r2SCAN gives Ir3 La1 Si2 in P6/mmm, #191 a plasma frequency of 5.43 eV, a rms Fermi velocity of 8.15 ×10⁵ m/s, a resistivity times mean free path of 14.7 ×10⁻¹⁶ Ω m², a lowest plasma frequency of 3.31 eV, a highest plasma frequency of 8.15 eV and a resistivity times mean free path along best axis of 7.27 ×10⁻¹⁶ Ω m².
r2SCAN predicts that Y2Pd3Al9 in C2/c has a plasma frequency of 1.88 eV, a rms Fermi velocity of 2.28 ×10⁵ m/s, a resistivity times mean free path of 34.4 ×10⁻¹⁶ Ω m², a lowest plasma frequency of 1.73 eV, a highest plasma frequency of 2.10 eV and a resistivity times mean free path along best axis of 28.7 ×10⁻¹⁶ Ω m².
r2SCAN predicts that Mg2 Sr1 Zn4 in I4/mmm, #139 has a plasma frequency of 4.90 eV, a rms Fermi velocity of 8.90 ×10⁵ m/s, a resistivity times mean free path of 19.0 ×10⁻¹⁶ Ω m², a lowest plasma frequency of 4.78 eV, a highest plasma frequency of 5.12 eV and a resistivity times mean free path along best axis of 17.7 ×10⁻¹⁶ Ω m².
r2SCAN gives Nb3Fe8Ir in P3m1 a plasma frequency of 2.07 eV, a rms Fermi velocity of 1.43 ×10⁵ m/s, a resistivity times mean free path of 18.3 ×10⁻¹⁶ Ω m², a lowest plasma frequency of 1.76 eV, a highest plasma frequency of 2.21 eV and a resistivity times mean free path along best axis of 16.5 ×10⁻¹⁶ Ω m².
r2SCAN gives LaHfAs2 in R-3m a plasma frequency of 4.44 eV, a rms Fermi velocity of 6.74 ×10⁵ m/s, a resistivity times mean free path of 17.5 ×10⁻¹⁶ Ω m², a lowest plasma frequency of 4.35 eV, a highest plasma frequency of 4.49 eV and a resistivity times mean free path along best axis of 17.2 ×10⁻¹⁶ Ω m².
r2SCAN predicts that Pt1 S5 Y7 in Cmcm, #63 has a plasma frequency of 2.78 eV, a rms Fermi velocity of 3.89 ×10⁵ m/s, a resistivity times mean free path of 26.8 ×10⁻¹⁶ Ω m², a lowest plasma frequency of 2.05 eV, a highest plasma frequency of 3.46 eV and a resistivity times mean free path along best axis of 18.4 ×10⁻¹⁶ Ω m².
r2SCAN gives Ca2 Cu2 In1 Pt5 in P4/mbm, #127 a plasma frequency of 3.66 eV, a rms Fermi velocity of 4.74 ×10⁵ m/s, a resistivity times mean free path of 19.2 ×10⁻¹⁶ Ω m², a lowest plasma frequency of 3.23 eV, a highest plasma frequency of 4.38 eV and a resistivity times mean free path along best axis of 14.0 ×10⁻¹⁶ Ω m².
r2SCAN+U gives Fe2 Ho2 O7 in Fd-3m, #227 a plasma frequency of 2.24 eV, a rms Fermi velocity of 3.73 ×10⁵ m/s, a resistivity times mean free path of 38.5 ×10⁻¹⁶ Ω m² and a spin polarisation of current of 100 %.
r2SCAN predicts that Mn1 Pd14 Ta1 in P4/mmm, #123 has a plasma frequency of 4.06 eV, a rms Fermi velocity of 3.38 ×10⁵ m/s, a resistivity times mean free path of 12.7 ×10⁻¹⁶ Ω m², a lowest plasma frequency of 3.70 eV, a highest plasma frequency of 4.23 eV and a resistivity times mean free path along best axis of 12.0 ×10⁻¹⁶ Ω m².
r2SCAN gives Ge4 In2 Rh4 Sr1 in I-42m, #121 a plasma frequency of 1.00 eV, a rms Fermi velocity of 2.19 ×10⁵ m/s, a resistivity times mean free path of 124 ×10⁻¹⁶ Ω m², a lowest plasma frequency of 0.94 eV, a highest plasma frequency of 1.12 eV and a resistivity times mean free path along best axis of 120 ×10⁻¹⁶ Ω m².
r2SCAN gives Hf2 Rh1 Ti1 in P4/mmm, #123 a plasma frequency of 2.91 eV, a rms Fermi velocity of 3.84 ×10⁵ m/s, a resistivity times mean free path of 23.3 ×10⁻¹⁶ Ω m², a lowest plasma frequency of 2.22 eV, a highest plasma frequency of 3.19 eV and a resistivity times mean free path along best axis of 19.6 ×10⁻¹⁶ Ω m².
r2SCAN gives Ba1 Cu9 Ge4 in I4/mcm, #140 a plasma frequency of 3.27 eV, a rms Fermi velocity of 5.84 ×10⁵ m/s, a resistivity times mean free path of 28.0 ×10⁻¹⁶ Ω m², a lowest plasma frequency of 2.99 eV, a highest plasma frequency of 3.39 eV and a resistivity times mean free path along best axis of 25.2 ×10⁻¹⁶ Ω m².
r2SCAN predicts that La6RuSn2 in P-62m has a plasma frequency of 2.06 eV, a rms Fermi velocity of 2.09 ×10⁵ m/s, a resistivity times mean free path of 27.7 ×10⁻¹⁶ Ω m², a lowest plasma frequency of 1.90 eV, a highest plasma frequency of 2.35 eV and a resistivity times mean free path along best axis of 21.9 ×10⁻¹⁶ Ω m².
r2SCAN predicts that Pd2 Pt1 Ta1 in I-4m2, #119 has a plasma frequency of 4.50 eV, a rms Fermi velocity of 6.07 ×10⁵ m/s, a resistivity times mean free path of 15.4 ×10⁻¹⁶ Ω m², a lowest plasma frequency of 4.44 eV, a highest plasma frequency of 4.62 eV and a resistivity times mean free path along best axis of 14.1 ×10⁻¹⁶ Ω m².
r2SCAN gives Al4 In1 Rh1 Sc1 in P4/mmm, #123 a plasma frequency of 4.68 eV, a rms Fermi velocity of 7.21 ×10⁵ m/s, a resistivity times mean free path of 16.7 ×10⁻¹⁶ Ω m², a lowest plasma frequency of 3.66 eV, a highest plasma frequency of 5.11 eV and a resistivity times mean free path along best axis of 14.2 ×10⁻¹⁶ Ω m².
r2SCAN gives Ge1 Sn1 Y1 in Cmcm, #63 a plasma frequency of 5.20 eV, a rms Fermi velocity of 7.87 ×10⁵ m/s, a resistivity times mean free path of 15.6 ×10⁻¹⁶ Ω m², a lowest plasma frequency of 3.20 eV, a highest plasma frequency of 6.52 eV and a resistivity times mean free path along best axis of 10.5 ×10⁻¹⁶ Ω m².